First-principles data

DFT (PBE) predicts that PtPd3SiGe3 in Pm, no. 6 has an average of the 10 shortest interatomic distances from the Pd site of 2.745 angstrom.